First-principles data

r2SCAN+U predicts that V2O5 (P4/n) has a unit-cell volume (14 atoms) of 177.0 Å³.

r2SCAN meta-GGA gives NiSnP (Pbca) a unit-cell volume of 400.8 Å³, a number of atoms in the cell of 24 and a volume per atom of 16.70 Å³.

r2SCAN meta-GGA gives Bi2OS2 (P21/c) a unit-cell volume (20 atoms) of 439.7 Å³.

HSE06 hybrid DFT gives Ag4Cd (Immm) a unit-cell volume of 182.7 Å³ and a number of formula units Z of 2.

r2SCAN meta-GGA predicts that AgAl3 (Pmmn) has a unit-cell volume of 129.4 Å³ and a number of formula units Z of 2.

r2SCAN meta-GGA gives Ni2CuIn3 (Cmmm) a unit-cell volume of 208.6 Å³, a number of formula units Z of 2 and a volume per atom of 17.39 Å³.

DFT-LDA predicts that LiCaN (Pnma) has a unit-cell volume (12 atoms) of 161.6 Å³ and a volume per atom of 13.47 Å³.

r2SCAN meta-GGA gives V5Pt (C2/m) a unit-cell volume of 161.3 Å³, a number of atoms in the cell of 12 and a volume per atom of 13.44 Å³.

GGA-PBEsol gives Nb2N3 (P-3m1) a unit-cell volume (Z = 1) of 51.33 Å³.

PET-OMAD-S (machine-learned potential) gives Pt3B2 (R-3c) a unit-cell volume (hexagonal axes) of 362.8 Å³, a number of atoms in the cell of 30 and a volume per atom of 12.09 Å³.

MACE-MPA-0 (machine-learned potential) gives hcp Pd (P63/mmc) a unit-cell volume of 31.23 Å³, a number of atoms in the cell of 2 and a volume per atom of 15.61 Å³.

r2SCAN meta-GGA gives KNaLaTaO5 (P4/nmm) a unit-cell volume (18 atoms) of 278.5 Å³.

r2SCAN meta-GGA gives Ti6Ru6AsP5 (Imm2) a unit-cell volume of 500.0 Å³, a number of formula units Z of 2 and a volume per atom of 13.89 Å³.

OFR2 gives AlBiS2 (P2/c) a unit-cell volume of 172.9 Å³, a number of formula units Z of 2 and a volume per atom of 21.61 Å³.

r2SCAN meta-GGA predicts that ZrScSb (P4/nmm) has a unit-cell volume (Z = 2) of 134.6 Å³.

r2SCAN+rVV10 predicts that Mg2GeTeBr4 (R-3m) has a unit-cell volume (hexagonal axes) of 1313 Å³ and a number of formula units Z of 6.

r2SCAN meta-GGA predicts that Rh2CuZn3 (P4/mmm) has a unit-cell volume of 78.24 Å³ and a number of atoms in the cell of 6.

PET-OMAD-S (machine-learned potential) gives NiAs-type IrSn a unit-cell volume (Z = 2) of 76.64 Å³.

HSE06 hybrid DFT predicts that Cd2BiSbO6 (R-3) has a unit-cell volume (hexagonal axes, 30 atoms) of 410.1 Å³.

r2SCAN meta-GGA predicts that Zr6RuSb2 (P-6) has a unit-cell volume of 198.9 Å³ and a number of formula units Z of 1.

optB88-vdW gives Na2In2GeS6 (Cc) a unit-cell volume (44 atoms) of 1122 Å³ and a volume per atom of 25.49 Å³.

PET-OMat-S (machine-learned potential) predicts that Al3NPAs (P3m1) has a unit-cell volume of 107.6 Å³ and a number of formula units Z of 1.

PBE+U gives Eu2GaAl2Ge4 (Cmce) a unit-cell volume (36 atoms) of 766.4 Å³.

r2SCAN meta-GGA gives K4CrS3 (Cc) a unit-cell volume of 1016 Å³ and a number of atoms in the cell of 32.